| Compound | Space group | System | Method | Remark | Top optical phonon [cm⁻¹] |
|---|---|---|---|---|---|
| ordered Hf0.5Zr0.5TiMnRu | P-4m2, No. 115 | - | SevenNet-l3i5 (machine-learned potential) | without LO-TO splitting | 258 |
| lautite (CuAsS) | - | - | GGA-PBEsol | without LO-TO splitting | 366 |
| VTaCO | P-6m2 | - | GGA-PBEsol | without LO-TO splitting | 692 |
| SrCuO4 | P-1, No. 2 | - | r²SCAN | without LO-TO splitting | 1181 |
| SrAg2PbS4 | I-42m | - | HSE | without LO-TO splitting | 307 |
| VCdNaO4 | Cmcm, No. 63 | - | r²SCAN | has imaginary modes; without LO-TO splitting | 870 |
| Mo3Se2S4 | P-6m2, No. 187 | - | r²SCAN+rVV10 | without LO-TO splitting | 466 |
| Cu6PtGe | P-6m2, No. 187 | - | SevenNet-l3i5 (machine-learned potential) | without LO-TO splitting | 230 |
| KS | Immm, No. 71 | - | r²SCAN | without LO-TO splitting | 480 |
| Ga4CdSb4S | R3m, No. 160 | - | MACE-MPA-0+D3(BJ) (machine-learned potential) | without LO-TO splitting | 305 |
| Sn3PbSi2 | Imm2 | +3.6% biaxial strain in the (100) plane, other dimensions held | GGA-PBEsol | without LO-TO splitting | 295 |
| Pb4Mg3S7 | R-3m, No. 166 | +1.5% uniaxial strain parallel to [0001] | r²SCAN | without LO-TO splitting | 333 |
| InGa3NP2As | Pmm2 | +3% biaxial strain in the (001) plane, other dimensions held | GGA-PBEsol | without LO-TO splitting | 515 |
| Ga2GeO4F2 | Pnma, No. 62 | - | r²SCAN | without LO-TO splitting | 846 |
| ZnGeAsP | Cc, No. 9 | - | r²SCAN | without LO-TO splitting | 375 |
| SnFeZnO4 | Imma, No. 74 | - | r²SCAN+U | without LO-TO splitting | 631 |